Crystal & Space group & Theory & Atomic volume [Å³ per atom] \\
\hline
HgLi2GeO4 & No. 121 & r2SCAN & 11.8 \\
RaPH & R3m & r2SCAN & 27.2 \\